Computed values

Al<sub>2</sub>CuMo<sub>5</sub> in P-4m2, no. 115 | EAM (force field) | cell volume V (Z = 1) 130.3 Å³ | volume per atom 16.29 Å³
Hf2LiGa in Fm-3m | PBEsol | unit cell volume 277.7 Å³ | number of formula units Z 4
NTi<sub>2</sub>Zn in Cmcm, no. 63 | r2SCAN | volume of the conventional unit cell (16 atoms) 201.4 Å³ | volume per atom 12.59 Å³
Cu3Au-type NiPt<sub>3</sub> | PBE (remark: not the ground state) | unit cell volume 58.23 Å³ | number of formula units Z 1
AgNb<sub>3</sub>Pd in I4mm, no. 107 | r2SCAN | conventional cell volume 172.1 Å³ | number of atoms in the cell 10 | volume per atom 17.21 Å³
K<sub>3</sub>RbSeTe in R3m, no. 160 | r2SCAN | volume of the unit cell (hexagonal axes) 775.5 Å³ | number of formula units Z 3
Cu2HgSnSe4 in I-4 | PBEsol+D3(BJ) | volume of the conventional unit cell 387.6 Å³ | number of formula units Z 2
AlFeO<sub>3</sub> in R-3, no. 148 | PBE | conventional cell volume (hexagonal axes) 289.4 Å³ | number of formula units Z 6 | volume per atom 9.648 Å³
RbInS2 in C2/c | rVV10 | unit cell volume 1932 Å³ | number of atoms in the cell 64
S<sub>3</sub>Se<sub>3</sub>Sn<sub>2</sub>Zr in P3m1, no. 156 | optB88-vdW | cell volume V (9 atoms) 226.1 Å³ | volume per atom 25.12 Å³
ilmenite-type magnesium metastannate | r2SCAN | conventional cell volume (hexagonal axes) 337.4 Å³ | number of formula units Z 6 | volume per atom 11.25 Å³
Li2HgSnF8 in Cmmm | r2SCAN | conventional cell volume 306.5 Å³ | number of formula units Z 2
AlRuTi in I4mm, no. 107 | PBEsol | conventional cell volume 86.68 Å³ | number of formula units Z 2 | volume per atom 14.45 Å³
InMo<sub>4</sub>Se<sub>8</sub> in F-43m, no. 216 | r2SCAN | volume of the unit cell 1123 Å³ | number of formula units Z 4
zirconium digermanide in P2<sub>1</sub>/m, no. 11 | MACE-MPA-0 (machine-learned potential) | unit cell volume (6 atoms) 109.3 Å³
MoTa in C2/m, no. 12 | optPBE-vdW | unit-cell volume 204.2 Å³ | number of formula units Z 6
F<sub>4</sub>La<sub>2</sub>Se<sub>2</sub>Sr in I4/mmm, no. 139 | HSE06 | volume of the unit cell 344.6 Å³ | number of formula units Z 2 | volume per atom 19.14 Å³
AuNi<sub>3</sub>Se in Pm-3m, no. 221 | r2SCAN+rVV10 | cell volume V 77.92 Å³ | number of atoms in the cell 5
S<sub>5</sub>TeZn<sub>6</sub> in Cm, no. 8 | PBEsol | unit cell volume (24 atoms) 493.1 Å³
MgS<sub>3</sub>Sn<sub>2</sub> in I4/mmm, no. 139 | PBEsol | unit cell volume 266.5 Å³ | number of atoms in the cell 12
Ga<sub>3</sub>SSbSe<sub>4</sub>Te in Cm, no. 8 | PBEsol | unit cell volume 538.0 Å³ | number of atoms in the cell 20 | volume per atom 26.90 Å³
low-cristobalite AlPO4 in C2221 | r2SCAN | unit cell volume (24 atoms) 352.6 Å³ | volume per atom 14.69 Å³
NbTe4 in P4/mcc | PBEsol | cell volume 286.0 Å³ | number of atoms in the cell 10 | volume per atom 28.60 Å³
GeSnTe<sub>2</sub> in C2/m, no. 12 | PET-OMAD-S (machine-learned potential) | unit cell volume 225.7 Å³ | number of formula units Z 2
B<sub>3</sub>InScZr in P-3m1, no. 164 | r2SCAN | conventional cell volume 160.3 Å³ | number of atoms in the cell 12
In<sub>2</sub>PdSc in Cmcm, no. 63 | r2SCAN | unit cell volume 328.6 Å³ | number of formula units Z 4
C<sub>2</sub>SiTa in P3m1, no. 156 | r2SCAN | volume of the unit cell 245.8 Å³ | number of atoms in the cell 20
ordered Mg<sub>0.25</sub>Zn<sub>0.5</sub>Cd<sub>0.25</sub>Te in Pm, no. 6 | WC | volume of the unit cell 251.1 Å³ | number of atoms in the cell 8
Ag<sub>3</sub>Hg<sub>2</sub>In<sub>3</sub>Te<sub>8</sub> in P-4, no. 81 | r2SCAN | volume of the unit cell 550.9 Å³ | number of atoms in the cell 16
Ga<sub>2</sub>InP<sub>3</sub> in C2/m, no. 12 | r2SCAN | unit-cell volume 530.4 Å³ | number of atoms in the cell 24
vanadia in I4/mmm, no. 139 | MACE-MPA-0 (machine-learned potential) | volume of the conventional unit cell 224.7 Å³ | number of atoms in the cell 14 | volume per atom 16.05 Å³
Ta2TiVO8 in Imm2 | PBE | volume of the conventional unit cell (24 atoms) 273.7 Å³